Calculated properties

According to r²SCAN, rhombohedral IrCo$_{3}$Zr$_{2}$ [R-3m, no. 166] has a bulk modulus B$_{0}$ of 175 GPa.